Simulation summary

crystal	symmetry	theory	volume of the conventional unit cell [Å³]	number of atoms in the cell	volume per atom [Å³]
dinickel silicide	I4/mmm	GGA-PBEsol	72.54	6	12.09